Computed values

| Compound | Symmetry | Functional | Result |
|---|---|---|---|
| Nb₃S | Pm3̄n | r2SCAN | unit cell volume (8 atoms) 129.1 Å³ |
| Cd4S3Se | P3m1 | Stillinger-Weber (force field) | unit cell volume (8 atoms) 204.2 Å³ |
| Al₂Si₂O₇ | C2/m | AM05 | unit cell volume (22 atoms) 216.0 Å³ |
| CaYTeSe | Cm | PBEsol | unit cell volume (8 atoms) 211.7 Å³ |
| In₅S₅Cl | P2₁/m | r2SCAN | unit cell volume 537.2 Å³; number of formula units Z 2; volume per atom 24.42 Å³ |
| Ho₆CoTe₂ | Amm2 | r2SCAN | unit cell volume 465.5 Å³; number of atoms in the cell 18; volume per atom 25.86 Å³ |
| Ba4PbAt4 | C2/m | r2SCAN | unit cell volume (18 atoms) 957.4 Å³ |
| Cu2ZnGeTe3Se | Cm | PBEsol | unit cell volume (16 atoms) 403.6 Å³ |
| YZnSn | P6₃/mmc | r2SCAN | unit cell volume 277.7 Å³; number of formula units Z 4; volume per atom 23.14 Å³ |
| Sr₂PbSnO₆ | I4/m | AM05 | unit cell volume (Z = 2) 283.0 Å³ |
| SnPb3O8 | Pm | PBEsol | unit cell volume 155.7 Å³; number of atoms in the cell 12 |
| NbCr₃Ni₂C | Fd3̄m | PBE | unit cell volume (112 atoms) 1307 Å³ |
| ZrHfO4 | P-4m2 | PET-MAD-S 1.6 (machine-learned potential) | unit cell volume 67.25 Å³; number of atoms in the cell 6; volume per atom 11.21 Å³ |
| ZnGa₂GeP₄ | I4̄2m | r2SCAN | unit cell volume 321.1 Å³; number of atoms in the cell 16 |
| wurtzite BeS | P63mc | PET-OMat-S (machine-learned potential) | unit cell volume (Z = 2) 58.13 Å³ |
| PbAl₆P₆Se₂S₂₄ | P1 | r2SCAN+rVV10 | unit cell volume 970.3 Å³; number of atoms in the cell 39; volume per atom 24.88 Å³ |